Q: What does LDA give for AgZn2Ga in P4/mmm, #123 (remark: doubtful)?
A: The mean magnitude of the group velocity on the Fermi surface is 10.04 10⁵ m/s.

Task: estimate the optB88-vdW result for ZnBi2 in P-3m1, #164 (+1.8% shear strain between [1-100] and [0001]).
Answer: mean magnitude of the group velocity on the Fermi surface 6.636 10⁵ m/s and shear stress σs -0.231 GPa

Task: estimate the BLYP result for AuAg in P2_1/m, #11 (remark: doubtful).
Answer: mean magnitude of the group velocity on the Fermi surface 11.17 10⁵ m/s

Task: estimate the HSE06 result for ScAgZnAl in F-43m, #216 (+1% biaxial strain in the (001) plane).
Answer: mean magnitude of the group velocity on the Fermi surface 9.039 10⁵ m/s, E_strained − E_unstrained 0.899 meV per atom and half-trace of the in-plane stress tensor (compression negative) 0.563 GPa